DFT results

Calculations on Sr2CaMg3 (P4/mmm) with TASK yield a density of states within about 0.2 eV of the Fermi level of 0.782 states/eV per atom.